Computed values

Calculations on O(P)–O(P) in GaP with DFT-r2SCAN yield an association energy (O(P) (q = +1) + O(P) (q = +1) -> (O(P)–O(P)) (q = +2), positive means attraction) of -0.01 eV and an association energy (O(P) (q = -1) + O(P) (q = -1) -> (O(P)–O(P)) (q = -2), positive means attraction) of 0.24 eV. With DFT-HSE06, we obtain for Y(Ca)–Y(Ca) in α-CaF2 (remark: the host may rearrange around Y_Ca–Y_Ca(-1); the host may rearrange around Y_Ca(-1)) an association energy (Y(Ca) (q = -1) + Y(Ca) (q = 0) -> (Y(Ca)–Y(Ca)) (q = -1), positive means attraction) of 1.13 eV.